DFT results

PBEsol predicts that Co3Cu3Ni2 in Pmm2 (on the lattice of Co3Pd3Ni2) has a mean nearest-neighbor separation of 2.544 Å and an average of the 12 shortest interatomic distances from the Cu site of 2.582 Å.

PBE gives a (100) slab of LuNi₂B₂C in No. 139 (5.2 Å film) a mean nearest-neighbor separation of 1.827 Å, a geometric slab thickness excluding atomic radii of 3.640 Å and a shortest interatomic distance d_min of 1.448 Å.

PBEsol predicts that BaSrHfSnO₆ in No. 216 (+1.5% uniaxial strain along [110], other dimensions held) has a mean nearest-neighbor separation of 2.228 Å, a minimum first-shell distance around O of 2.052 Å and a largest O–ligand distance in the first coordination shell of 2.072 Å.

PBEsol predicts that rock-salt YAs in No. 225 (-4.5% biaxial strain in the (001) plane, other dimensions held) has a mean nearest-neighbor separation of 2.745 Å, a minimum first-shell distance around Y of 2.745 Å and a largest Y–ligand distance in the first coordination shell of 2.874 Å.

PBE predicts that an ultrathin sheet of ordered Sn₀.₅Ge₀.₅STe₀.₅Se₀.₅ has a mean nearest-neighbor separation of 2.575 Å, a thickness between the outermost atoms of 3.970 Å, a unit-cell edge length a of 3.657 Å, a b-axis length of 12.98 Å, an average distance d_avg from Se to the 3 nearest atoms of 2.608 Å and an average distance d_avg from Te to the 3 nearest atoms of 2.922 Å.

PBEsol gives a (0001)-oriented slab of Ni (about 12 Å thick, with Au for the outermost Ni) a mean nearest-neighbor separation of 2.442 Å, a thickness between the outermost atoms of 10.91 Å and a distance from a substituted site to the nearest host atom in the film of 2.833 Å.

PBEsol predicts that ordered Ga₀.₅Al₀.₅N in No. 166 (on the lattice of InAlN2) has a mean nearest-neighbor separation of 2.169 Å and an average of the 6 shortest interatomic distances from the Ga site of 2.218 Å.

PBEsol gives Hf₂CSn in No. 194 (on the lattice of Nb2CSn) a mean nearest-neighbor separation of 2.393 Å and an average of the 3 shortest interatomic distances from the Hf site of 2.219 Å.

PBEsol gives the vanadium nitride VN in No. 187 (on the lattice of TaN) a mean nearest-neighbor separation of 2.216 Å and an average of the 6 shortest interatomic distances from the V site of 2.216 Å.

PBEsol predicts that the potassium vanadium fluoride KVF₃ in No. 221 (on the lattice of KMgF3) has a mean nearest-neighbor separation of 2.161 Å and an average of the 6 shortest interatomic distances from the V site of 1.996 Å.

PBEsol predicts that the titanium tin sulfide TiSnS₄ in No. 82 (on the lattice of ZrSnS4) has a mean nearest-neighbor separation of 2.296 Å and an average of the 4 shortest interatomic distances from the Ti site of 2.271 Å.